First-principles data

With PBEsol, we obtain for monoclinic GaSn3C3N (Pm) a conventional cell volume of 118.7 Å³, a number of atoms in the cell of 8 and a volume per atom of 14.84 Å³.
With r2SCAN+rVV10, we obtain for rhombohedral Pb2Zr6N5 (R-3m) a cell volume (hexagonal axes) of 607.2 Å³ and a number of formula units Z of 3.
With r2SCAN, we obtain for tetragonal Er2Pd2Pb (P4/mbm) a cell volume V of 216.8 Å³ and a number of formula units Z of 2.
With r2SCAN, we obtain for cubic aluminum (Fm-3m) a unit cell volume (4 atoms) of 63.48 Å³.
Calculations on monoclinic Sc4In3GaN8 (Pm) with MACE-MPA-0 (machine-learned potential) yield a unit cell volume of 189.8 Å³ and a number of formula units Z of 1.
Calculations on Nb2CuC (P63/mmc) with AM05 yield a unit cell volume of 110.4 Å³ and a number of formula units Z of 2.
With MACE-MPA-0 (machine-learned potential), we obtain for rhombohedral Li2TlAsI6 (R-3) a unit cell volume (hexagonal axes) of 1189 Å³ and a number of formula units Z of 3.
With HSE06, we obtain for tetragonal NaAlS2 (P-4m2) a cell volume of 91.15 Å³, a number of atoms in the cell of 4 and a volume per atom of 22.79 Å³.
Calculations on orthorhombic ordered Ga0.75Al0.25P (Amm2) with rSCAN yield a cell volume V of 328.4 Å³ and a number of atoms in the cell of 16.
Calculations on orthorhombic La2Mg4IrAu (Amm2) with r2SCAN yield a unit-cell volume of 380.5 Å³, a number of atoms in the cell of 16 and a volume per atom of 23.78 Å³.
With r2SCAN, we obtain for tetragonal Pb2TiSnO6 (P4/mmm) a unit cell volume of 129.1 Å³ and a number of formula units Z of 1.
Calculations on monoclinic HfTaS2Se2 (C2/m) with r2SCAN+D3(BJ) yield a conventional cell volume (Z = 2) of 266.6 Å³.